First-principles data

LiBeF3 (R-3c) | r2SCAN meta-GGA | conventional cell volume (hexagonal axes) 278.7 Å³ | number of formula units Z 6
V2Ti2O7 (C2/m) | r2SCAN meta-GGA | volume of the unit cell (22 atoms) 265.6 Å³
ScPtSn (P6₃mc, #186) | DFT (PBEsol) | conventional cell volume 116.9 Å³ | number of atoms in the cell 6 | volume per atom 19.48 Å³
PbZrO₄ (I4₁md, #109) | r2SCAN meta-GGA | conventional cell volume (24 atoms) 323.3 Å³
NbCo3NiAg (R3m) | DFT-LDA | volume of the unit cell (hexagonal axes, Z = 3) 212.8 Å³ | volume per atom 11.82 Å³
Ca₃MgCu₂ (P4/mmm, #123) | HSE06 hybrid DFT | unit cell volume (6 atoms) 157.9 Å³ | volume per atom 26.32 Å³
downeyite (selenium dioxide) | DFT-LDA | unit-cell volume (Z = 8) 325.0 Å³
germanium monoxide (Pmn2₁, #31) | rev-vdW-DF2 | volume of the conventional unit cell (4 atoms) 64.21 Å³ | volume per atom 16.05 Å³
Zr₃TaS₈ (R3̄m, #166) | r2SCAN+rVV10 | unit-cell volume (hexagonal axes, Z = 3) 800.6 Å³
AgPO3 (C2/m) | HISS+SOC | unit-cell volume (Z = 4) 219.0 Å³
CaY₂BeO₅ (Pna2₁, #33) | r2SCAN meta-GGA | volume of the unit cell (Z = 4) 401.4 Å³
Ag₂Cl₃ (R3̄c, #167) | SevenNet-0 (machine-learned potential) | cell volume (hexagonal axes, 30 atoms) 709.7 Å³ | volume per atom 23.66 Å³
SnGeTe₂ (P4/mmm, #123) | DFT (PBEsol) | unit cell volume 113.5 Å³ | number of formula units Z 1
lanthanum niobate (P2/c, #13) | r2SCAN meta-GGA | unit cell volume (12 atoms) 165.5 Å³ | volume per atom 13.79 Å³
In₃AlSe₅S (P1, #1) | r2SCAN+rVV10 | unit cell volume 275.9 Å³ | number of formula units Z 1
Mg₆Bi₂N (Fm3̄m, #225) | MS0 | cell volume V 733.8 Å³ | number of formula units Z 4
YAgO2 (P63/mmc) | r2SCAN meta-GGA | volume of the unit cell (8 atoms) 131.9 Å³
TiCuAuAl (F4̄3m, #216) | r2SCAN meta-GGA | unit cell volume (16 atoms) 240.5 Å³ | volume per atom 15.03 Å³
PtTe5 (P-3m1) | r2SCAN+D4 | unit-cell volume 174.0 Å³ | number of atoms in the cell 6
BaPtGa₃ (I4mm, #107) | r2SCAN+SOC | unit-cell volume (Z = 2) 217.9 Å³
RbNi₄As₂ (R3̄m, #166) | r2SCAN meta-GGA | volume of the unit cell (hexagonal axes, Z = 3) 360.6 Å³
Ta4VSi3 (I4/mcm) | r2SCAN meta-GGA | unit-cell volume (Z = 4) 484.2 Å³
Fe₃Co₂Pt₄ (C2/m, #12) | r2SCAN meta-GGA | conventional cell volume (Z = 2) 243.0 Å³
Ni₃Pt₄ (Immm, #71) | r2SCAN meta-GGA | unit cell volume 188.9 Å³ | number of formula units Z 2
Sn₅PbSi₄Ge₂ (P1, #1) | DFT (PBEsol) | unit cell volume (12 atoms) 332.5 Å³ | volume per atom 27.71 Å³
Co₃Ni₅Si₈ (Pm, #6) | SevenNet-l3i5 (machine-learned potential) | volume of the conventional unit cell (16 atoms) 193.0 Å³
RuFe₆ (C2/m, #12) | PET-OMat-S (machine-learned potential) | volume of the conventional unit cell 168.0 Å³ | number of formula units Z 2
Yb₂Ni₁₂P₇ (P6̄, #174) | r2SCAN meta-GGA | conventional cell volume 253.7 Å³ | number of atoms in the cell 21 | volume per atom 12.08 Å³
HfZr₅N₆ (P6̄2m, #189) | PET-OMat-S (machine-learned potential) | unit cell volume 158.3 Å³ | number of formula units Z 1
rubidium hexafluorosilicate (Fm3̄m, #225) | r2SCAN meta-GGA | unit cell volume 589.7 Å³ | number of atoms in the cell 36 | volume per atom 16.38 Å³
Hf₄C₂SbP (P6̄m2, #187) | HISS | volume of the unit cell 128.6 Å³ | number of formula units Z 1
rucklidgeite (PbBi₂Te₄) | vdW-DF-cx | unit cell volume (hexagonal axes) 708.1 Å³ | number of atoms in the cell 21